First-principles data

DFT (r2SCAN) run on Sc6MgNi2 [Immm], (011) face, spin-unpolarized finished: work function = 3.30 eV
DFT (r2SCAN) run on SmTc2Si2 [I4/mmm], (116) face finished: work function = 4.03 eV